Calculated properties

Crystal & Symmetry & Functional & Remark & Result \\
\hline
LaRh3As2 & C2/m & DFT (r2SCAN) & - & plasma frequency 2.04 eV; rms Fermi velocity 2.91 ×10⁵ m/s; resistivity times mean free path 38.2 ×10⁻¹⁶ Ω m²; lowest plasma frequency 1.25 eV; highest plasma frequency 2.43 eV; resistivity times mean free path along best axis 29.2 ×10⁻¹⁶ Ω m² \\
Cs2(SH)Cl & P4/nmm, #129 & r2SCAN+rVV10 & - & electron mass (in the ab plane) 0.84 m_e; electron mass (along c) 0.30 m_e \\
melt-quenched amorphous Te80Si12Ge8 & - & r2SCAN+rVV10 & a learned potential made the glass; its conductivities tend to be high & Cahill-Pohl minimum thermal conductivity at 300 K 0.23 W/(m K); Cahill-Pohl minimum thermal conductivity at high temperature 0.23 W/(m K); longitudinal speed of sound 2.12 km/s; transverse speed of sound 1.17 km/s \\
gadolinium oxytelluride & I4/mmm, #139 & DFT (r2SCAN) & - & formation energy -3.2 eV/atom \\